Simulation summary

When GaIn2P2Sb (space group I4mm) is calculated with PET-OMat-S (machine-learned potential), the cell volume is 274.1 Å³ and the number of formula units Z is 2.